| formula | space group | functional | unit cell volume [Å³] | number of atoms in the cell |
|---|---|---|---|---|
| GaBiS₄ | No. 65 | DFT-HSE06 | 275.0 | 12 |
| HfTiSi6O16 | C2 | MACE-MPA-0 (machine-learned potential) | 814.0 | 48 |